We ran r2SCAN on MnFe2 (I41/amd) and found that its Im ε_inter at ħω = 0.5 eV is 72, its Im ε_inter at ħω = 0.75 eV is 79, its Im ε_inter at ħω = 1 eV is 60, its Im ε_inter at ħω = 1.25 eV is 58, its Im ε_inter at ħω = 1.5 eV is 39 and its Im ε_inter at ħω = 2 eV is 24.